Formula, Space group, Functional, Heat capacity at constant pressure at 300 K by r2SCAN [J/(mol K)]
rhombohedral Al2C3N6, R-3c, "r2SCAN, quasi-harmonic to first order, at constant pressure, with the electrons' part, if any", 163
zinc blende MgTe, -, "r2SCAN+rVV10, quasi-harmonic to first order, at constant pressure, with the electrons' part, if any", 47.0
tetragonal MnNi4, I4/m, "r2SCAN, quasi-harmonic to first order, at constant pressure, with the electrons' part, if any", 120.0
Cu2MgSiSe4, I-42m, "r2SCAN, quasi-harmonic to first order, at constant pressure, with the electrons' part, if any", 186.4
D03-ordered AlFe3, -, "r2SCAN, quasi-harmonic to first order, at constant pressure, with the electrons' part, if any", 94.4
tetragonal Ir2Sm5Tl, I4/mcm, "r2SCAN, quasi-harmonic to first order, at constant pressure, with the electrons' part, if any", 205.6
cubic Al2OTi3, P4132, "r2SCAN, quasi-harmonic to first order, at constant pressure, with the electrons' part, if any", 129.6
cubic Ba4O12Sc3Tc, Im-3m, "r2SCAN, quasi-harmonic to first order, at constant pressure, with the electrons' part, if any", 414
Zn2Sn3O8, C2/m, "r2SCAN, quasi-harmonic to first order, at constant pressure, with the electrons' part, if any", 248
zircon-type HfO4Si, -, "r2SCAN, quasi-harmonic to first order, at constant pressure, with the electrons' part, if any", 100.2
orthorhombic LiNi3, Imm2, "r2SCAN, quasi-harmonic to first order, at constant pressure, with the electrons' part, if any", 90.8
tetragonal Hf2Si, I4/mcm, "r2SCAN, quasi-harmonic to first order, at constant pressure, with the electrons' part, if any", 70.2